crystal; symmetry; method; remark; result
La2CuOsSi6; Amm2, #38; r2SCAN+SOC; -; "volume of the unit cell (20 atoms) 360.1 Å³; volume per atom 18.00 Å³"
ZrSe3; P21/m, #11; r2SCAN+rVV10; -; "volume of the unit cell 192.6 Å³; number of atoms in the cell 8"
ZrZn6; Fm-3m, #225; MACE-MPA-0 (machine-learned potential); -; "volume of the unit cell 520.4 Å³; number of atoms in the cell 28"
SnSi5; Imm2, #44; SCAN+rVV10; -; "volume of the unit cell (12 atoms) 263.2 Å³; volume per atom 21.93 Å³"
Ti3InZn2; P4/mmm, #123; GGA-PBEsol; -; "volume of the unit cell 96.23 Å³; number of formula units Z 1"
ZrSnO4; C2, #5; GGA-PBE; -; "volume of the unit cell 636.2 Å³; number of atoms in the cell 24"
ZrSi5C6; P3m1; GFN1-xTB (tight binding); -; volume of the unit cell (12 atoms) 146.3 Å³
Be5Co; F-43m; GGA-PBEsol; -; "volume of the unit cell 189.9 Å³; number of atoms in the cell 24; volume per atom 7.912 Å³"
FrNa2P; Pmmn, #59; mBEEF; -; "volume of the unit cell 256.1 Å³; number of formula units Z 2"
CuGaS2; P21/m, #11; r2SCAN+rVV10; -; "volume of the unit cell 156.4 Å³; number of atoms in the cell 8"
Eu2SeS; P4/mmm, #123; GGA-PBEsol; -; "volume of the unit cell 99.76 Å³; number of formula units Z 1"
C20H8Br2Mn2O8S2; P-1, #2; LDA; -; "volume of the unit cell 511.5 Å³; number of atoms in the cell 42"
YBi15Nb16O64; P1, #1; r²SCAN; -; volume of the unit cell (Z = 1) 1311 Å³
BaSrAu10; P6/mmm, #191; GGA-PBEsol; doubtful: the k-mesh, or the interpolation on it, may be too coarse; "volume of the unit cell 252.1 Å³; number of formula units Z 1"
Zn2ZrTi2SnO10; Cm, #8; GGA-PBEsol; -; volume of the unit cell (Z = 2) 394.5 Å³
V; Pm-3n; r2SCAN-L; -; volume of the unit cell (8 atoms) 108.8 Å³
HfTaNb4; P2/m, #10; r²SCAN; -; "volume of the unit cell 112.0 Å³; number of atoms in the cell 6"
Ag2Au6GaSb; C2; PET-OMAD-S (machine-learned potential); -; "volume of the unit cell 350.6 Å³; number of formula units Z 2"
Sr2Y2CP2; P4/nmm, #129; r²SCAN; -; volume of the unit cell (Z = 4) 802.8 Å³
ZrTiPd2Sn2; P-4m2, #115; GGA-PBEsol; -; "volume of the unit cell 120.5 Å³; number of atoms in the cell 6; volume per atom 20.08 Å³"
Cd6Zn(SH)S6Cl; Cm; r2SCAN+rVV10; -; "volume of the unit cell 763.5 Å³; number of atoms in the cell 32; volume per atom 23.86 Å³"
Mg2Gd; Fd-3m, #227; GGA-PBEsol; -; "volume of the unit cell 615.7 Å³; number of atoms in the cell 24"
RbErGeBr6; P312, #149; r2SCAN+rVV10; -; volume of the unit cell (Z = 1) 324.6 Å³
RhCo2Ni; Pmm2, #25; GGA-PBEsol; -; "volume of the unit cell 45.43 Å³; number of formula units Z 1; volume per atom 11.36 Å³"